First-principles data

formula, space group, functional, result
intermetallic CoFe, R-3m, PBEsol, unit cell volume (hexagonal axes) 64.36 Å³; number of formula units Z 3
lutetium nitride LuN, Fm-3m, r²SCAN+rVV10, cell volume V (Z = 4) 105.3 Å³
intermetallic HfFeAl5, P4/mmm, PBEsol, cell volume V 111.1 Å³; number of formula units Z 1
barium lead tin oxide Ba4PbSn5O15, P4/mmm, PET-OMAD-S (machine-learned potential), cell volume (25 atoms) 348.6 Å³; volume per atom 13.94 Å³
thallium tantalum sulfide Tl3TaS4, I-43m, r2SCAN, cell volume 465.0 Å³; number of formula units Z 2
C, R-3, r2SCAN, "conventional cell volume (hexagonal axes, 24 atoms) 135.3 Å³"
magnesium zinc oxide Mg7ZnO8, Pmmm, r2SCAN, cell volume V 148.8 Å³; number of formula units Z 1
calcium tungsten sulfide CaWS4, P2/c, PET-MAD-S 1.6 (machine-learned potential), unit-cell volume (Z = 2) 265.1 Å³